amorphous Sc0.7Hf0.3O1.65 on GaN
functional: r2SCAN with hybrid band edges
remark: a learned potential made the glass
VBO (barrier for holes): 1.194 eV

crystalline W3TiN4 on amorphous HfO2 with 7 O/nm² between them
functional: r2SCAN with HSE06 band edges
remark: a learned potential made the glass; doubtful
Schottky barrier to the valence band: 3.016 eV

amorphous Lu0.7Hf0.3O1.65–GaN interface
functional: r2SCAN with hybrid band edges
remark: a learned potential made the glass
VBO (barrier for holes): 1.243 eV

Rh on amorphous HfSiO4
functional: r2SCAN with HSE06 band edges
remark: a learned potential made the glass; doubtful
Schottky barrier to the valence band: 3.692 eV

monolayer Bi2Te3 contacted by Cd (10-10)
functional: r2SCAN+rVV10 with HSE06 band edges
remark: this method failed a lab check: a barrier's change between two contacts, against spectra
Schottky barrier to the valence band: 1.37 eV

amorphous Ba0.6Nd0.4O1.2–4H-SiC interface
functional: r2SCAN with hybrid band edges
remark: a learned potential made the glass; 4f levels left out
VBO (barrier for holes): 1.37 eV

AlSn on top of amorphous Al2O3
functional: r2SCAN with HSE06 band edges
remark: a learned potential made the glass; doubtful
Schottky barrier to the valence band: 4.43 eV

V3W on top of amorphous HfO2
functional: r2SCAN with HSE06 band edges
remark: a learned potential made the glass; doubtful
Schottky barrier to the valence band: 4.17 eV

CoPb on amorphous SiO2
functional: r2SCAN with HSE06 band edges
remark: a learned potential made the glass; doubtful
Schottky barrier to the valence band: 5.291 eV

BaCo on amorphous HfO2
functional: r2SCAN with HSE06 band edges
remark: a learned potential made the glass; doubtful
Schottky barrier to the valence band: 4.681 eV

amorphous B0.9Sc0.1O1.5–GaN interface
functional: r2SCAN with hybrid band edges
remark: a learned potential made the glass
VBO (barrier for holes): 2.21 eV

cubic LaMg2 (110) on a eulytite-type Bi4Ge3O12 (110) substrate
functional: r2SCAN+rVV10 with HSE06 band edges
remark: this method failed a lab check: a barrier's change between two metals on one substrate
Schottky barrier to the valence band: 3.58 eV

amorphous Ta0.8Al0.2O2.3–GaN interface
functional: r2SCAN with hybrid band edges
remark: a learned potential made the glass
VBO (barrier for holes): 1.07 eV

crystalline AlTi on top of amorphous Al2O3, with 4.5 O/nm² at the interface
functional: r2SCAN with HSE06 band edges
remark: a learned potential made the glass; doubtful
Schottky barrier to the valence band: 4.804 eV

largely disordered CdMo on top of amorphous Al2O3, with 2 O/nm² at the interface
functional: r2SCAN with HSE06 band edges
remark: a learned potential made the glass; doubtful
Schottky barrier to the valence band: 4.265 eV

amorphous Hf0.6Y0.4O1.8 on GaN
functional: r2SCAN with hybrid band edges
remark: a learned potential made the glass
VBO (barrier for holes): 1.42 eV